First-principles data

Q: What does r2SCAN+U give for selenate jarosite KFe3(SeO4)2(OH)6?
A: The Curie Weiss temperature is -447 K.

Task: estimate the r2SCAN+U result for cobalt dititanate (C2/c, #15).
Answer: Curie Weiss temperature -8.5 K